Computed values

Calculations on CrNb2Ti2N5 (No. 160) with MACE-MPA-0 (machine-learned potential) yield a unit cell volume (hexagonal axes) of 592.9 Å³, a number of atoms in the cell of 60 and a volume per atom of 9.882 Å³.